Co4Ga4Y3 in I-43m by r²SCAN => field gradient Vzz (Y) -13.5 ×10²¹ V/m², field gradient's asymmetry (Y) 0.03, field gradient Vzz (Co) -2.46 ×10²¹ V/m², field gradient's asymmetry (Co) 0.18, quadrupole coupling size (Co) 24.9 MHz, highest NQR line (Co) 5.33 MHz
O6Os2Sr in R32 by r²SCAN => density 8.25 g/cm³, energy above competing phases 91 meV/atom, cohesive energy 5.50 eV/atom
CaCrP2O7 in P-1, (001) surface, ending in CaO over O, from the bulk band edges by r2SCAN+U => surface ionization energy 5.1 eV
ordered W0.75Mo0.25O3 in I4mm, uniaxially strained by -1.2% along [100] by evGW0@r2SCAN => onset of strong absorption (10 per μm) 2.473 eV, reflectance at 589 nm 21.69 %, refractive index at 589 nm 2.743, refractive index at 193 nm 1.292, extinction coefficient at 193 nm 1.563
P-62m Pd2Si(11-21) on P42/mnm CoF2(101) by r2SCAN+rVV10 (remark: this method failed a lab check: work of separation) => work of separation 0.79 J/m²
K4Mg3VF12 in Im-3m by r2SCAN+U => magnetisation 0.13 T
Ga3Ni in Pnma by r²SCAN => width of hyperbolic range 0.00 eV, mean interband ε2 from 800 to 2500 nm 39
Sr2SbCl in R-3m by an independent-particle absorption spectrum (r2SCAN, shifted to G0W0's gap) => calculated height of the onset of absorption above the band gap 0.05 eV, birefringence at 589 nm 0.165, refractive index at 589 nm 2.74
Al4Ba3Zn4 in I-43m by r²SCAN => nearest neighbours (Zn–Al) 2.60 Å, nearest neighbours (Ba–Zn) 3.36 Å
LaPSeSr in R3m, +1.6% (0001) biaxial strain, out-of-plane dimension fixed by revM06 => calculated band gap 3.0 eV
cadmium(II) sulfide in P63mc by r2SCAN+SOC => undoped Seebeck coefficient with scattering by density of states (900 K) -881 μV/K
B5Ir2RhW2 in Imm2 by r²SCAN => states at the Fermi level per eV per atom of its element (W 5d) 0.46, states at the Fermi level per eV per atom of its element (Rh 4d) 0.48, states at the Fermi level per eV per atom of its element (Ir 5d) 0.47, states at the Fermi level per eV per atom of its element (B 2p) 0.083
ordered LiMg0.5Zn0.5As in P-4m2, 1/1 superlattice by PBEsol => mean electron mass 0.10 electron masses
Ba2MnMoO6 in R-3m by r2SCAN+U => distance to the next valence band of its spin 0.01 eV
In4PtZn in P4/mmm by r²SCAN => bulk modulus 72 GPa
AlNb3O9 in Pmc21, (102) face by r²SCAN => surface energy 0.8 J/m²
Ag8TaZr in Cmmm by MACE-MPA-0 (machine-learned potential) => volume 18 Å³ per atom
ordered Cd0.25Zn0.75Se in P-43m, O in an interstitial position by the study of a defect (r2SCAN, against HSE06's band edges) => defect's formation energy in mid-gap, under the growth that favours it 1.79 eV, interstitial's formation energy in mid-gap, from its element 0.22 eV
3C-silicon carbide, Si-site Y by r2SCAN with HSE06 band edges (remark: further charges may be stable) => emission width at 300 K (hole capture at charge -1) 0.35 eV
CaMg3SiN4 in I41/a, Si vacancy, in the growth that favours it most by r2SCAN with HSE06 band edges (remark: further charges may be stable) => formation energy with Fermi level at valence band top (charge -2) 10.89 eV, formation energy with Fermi level at valence band top (charge -3) 12.93 eV, formation energy with Fermi level at valence band top (charge -4) 15.54 eV
Br7Cs3Pu in Cm by r2SCAN+rVV10 => electron density of states mass 16 m_e, effective density of conduction states at 300 K 1.5e+21 per cm³, distance to the next conduction band of its spin 0.31 eV, hole mass 31 m_e, hole density of states mass 14 m_e, effective density of valence states at 300 K 1.3e+21 per cm³
FeCo7Ni2 in P-1, Au substituting for Co (next to 9 Co, 1 Fe and 2 Ni), 1 in 21 by vdW-DF-C09 (remark: doubtful: it includes the strain energy of another functional's geometry) => substitution energy 0.9 eV
NbVWMo in F-43m by r²SCAN => colour CIELAB (L*) 81, colour CIELAB (a*) 0.00, colour CIELAB (b*) 0.00, colour CIELAB (C*) 0.00
I2O2Sr2Zn in C2/m by HLE16 => calculated smallest direct gap 4.721 eV
boron carbide (B13C2), absolute temperature 300 K by r²SCAN => median free path (heat carriers) 210 nm, median speed (heat carriers) 8.1 km/s, median lifetime (heat carriers) 25 ps
vanadium oxysulfate in P-1 by r2SCAN+U => energy above hull 20 meV/atom, density 3.02 g/cm³ [observed: VO(SO4) (α, P4/n): density = 3.36 g/cm³ (powder, X-ray density)]
NbNiSi in Pnma by r²SCAN => net moment 0.0 μB per atom
CoPd2Zn in P4mm, (001)-plane biaxial strain: -0.75% by r²SCAN => calculated band gap 0.0 eV
Cr4S8Sn in F-43m, absolute temperature 600 K by r²SCAN => median free path (heat carriers) 60 nm, median speed (heat carriers) 2.8 km/s, median lifetime (heat carriers) 21 ps
CrO6PaPd in P-31c by r²SCAN => hole mass (in the ab plane) 9.2 m_e, hole mass (along c) 6.5 m_e
BiCmV2O8 in I-4m2 by r²SCAN => field gradient Vzz (Bi) 8.90 ×10²¹ V/m², field gradient's asymmetry (Bi) 0.00, quadrupole coupling size (Bi) 90.8 MHz, highest NQR line (Bi) 15.1 MHz
ordered Cs1.5K0.5CoCl4 in P-3m1 by HSE06 => calculated least direct gap 4.65 eV